Simulation summary

Crystal, Symmetry, Functional, Remark, Result
Ca2Zn4S5Te, P3, GGA-PBEsol, -, volume of the unit cell 285.8 Å³; number of formula units Z 1
Pd2Co3Ni2, R3m, r²SCAN, -, unit cell volume (hexagonal axes) 253.8 Å³; number of formula units Z 3
MoNb6Pd, I4/mmm, r²SCAN+rVV10, -, volume of the conventional unit cell (16 atoms) 275.1 Å³
MnCoPtNi, Pmmm, GGA-PBE, doubtful, conventional cell volume 50.99 Å³; number of formula units Z 1